[r2SCAN + SOC] beta-CdUO4, conduction electrons (remark: The electrons are so heavy that they may hop rather than move in bands, which the calculation assumes): highest power factor over relaxation time (300 K) = 11 ×10¹⁰ W/(m K² s), highest power factor over relaxation time (600 K) = 10 ×10¹⁰ W/(m K² s), highest power factor over relaxation time (900 K) = 8.5 ×10¹⁰ W/(m K² s)
[r2SCAN + SOC] orthorhombic TiO2 (Pnma), conduction electrons: highest power factor over relaxation time (300 K) = 13 ×10¹⁰ W/(m K² s), highest power factor over relaxation time (600 K) = 29 ×10¹⁰ W/(m K² s), highest power factor over relaxation time (900 K) = 41 ×10¹⁰ W/(m K² s)
[r2SCAN + SOC] B2 SrS, conduction electrons: highest power factor over relaxation time (with a coefficient of at least 100 microvolt per K, 300 K) = 7.4 ×10¹⁰ W/(m K² s), highest power factor over relaxation time (with a coefficient of at least 100 microvolt per K, 600 K) = 34 ×10¹⁰ W/(m K² s)
[r2SCAN + SOC] tetragonal LiReO2F4 (P-42_1m), holes in the valence band (remark: The holes are so heavy that they may hop rather than move in bands, which the calculation assumes): highest power factor over relaxation time (300 K) = 2.3 ×10¹⁰ W/(m K² s), highest power factor over relaxation time (600 K) = 1.3 ×10¹⁰ W/(m K² s), highest power factor over relaxation time (900 K) = 0.92 ×10¹⁰ W/(m K² s)
[r2SCAN + SOC] rhombohedral Li8PtO6 (R-3), holes in the valence band (remark: The holes are so heavy that they may hop rather than move in bands, which the calculation assumes): highest power factor over relaxation time (300 K) = 13 ×10¹⁰ W/(m K² s), highest power factor over relaxation time (600 K) = 10 ×10¹⁰ W/(m K² s), highest power factor over relaxation time (900 K) = 8.0 ×10¹⁰ W/(m K² s)
[HSE06 + SOC] monoclinic Mg3(AsO4)2 (P2_1/c), holes in the valence band (remark: The holes are so heavy that they may hop rather than move in bands, which the calculation assumes): highest power factor over relaxation time (300 K) = 17 ×10¹⁰ W/(m K² s), highest power factor over relaxation time (600 K) = 15 ×10¹⁰ W/(m K² s), highest power factor over relaxation time (900 K) = 12 ×10¹⁰ W/(m K² s)
[r2SCAN + SOC] cubic Rb2PtCl6 (Fm-3m), holes in the valence band: highest power factor over relaxation time (300 K) = 13 ×10¹⁰ W/(m K² s), highest power factor over relaxation time (600 K) = 15 ×10¹⁰ W/(m K² s), highest power factor over relaxation time (900 K) = 14 ×10¹⁰ W/(m K² s)
[HSE06 + SOC] tetragonal Sr3AlHO4 (I4/mcm), holes in the valence band: highest power factor over relaxation time (300 K) = 14 ×10¹⁰ W/(m K² s), highest power factor over relaxation time (600 K) = 30 ×10¹⁰ W/(m K² s), highest power factor over relaxation time (900 K) = 39 ×10¹⁰ W/(m K² s)
[HSE06 + SOC] orthorhombic CaTiO3 (Imma), holes in the valence band: highest power factor over relaxation time (300 K) = 13 ×10¹⁰ W/(m K² s), highest power factor over relaxation time (600 K) = 39 ×10¹⁰ W/(m K² s), highest power factor over relaxation time (900 K) = 62 ×10¹⁰ W/(m K² s)
[HSE06 + SOC] In7GeIrO8 (F-43m), holes: highest power factor over relaxation time (300 K) = 14 ×10¹⁰ W/(m K² s), highest power factor over relaxation time (600 K) = 15 ×10¹⁰ W/(m K² s), highest power factor over relaxation time (900 K) = 15 ×10¹⁰ W/(m K² s)
[HSE06 + SOC] tetragonal LaOCl (P4/nmm), electrons: highest power factor over relaxation time (300 K) = 3.3 ×10¹⁰ W/(m K² s), highest power factor over relaxation time (600 K) = 9.1 ×10¹⁰ W/(m K² s), highest power factor over relaxation time (900 K) = 17 ×10¹⁰ W/(m K² s)
[HSE06 + SOC] olivine-type LiMgPO4, holes in the valence band: highest power factor over relaxation time (300 K) = 7.6 ×10¹⁰ W/(m K² s), highest power factor over relaxation time (600 K) = 18 ×10¹⁰ W/(m K² s), highest power factor over relaxation time (900 K) = 23 ×10¹⁰ W/(m K² s)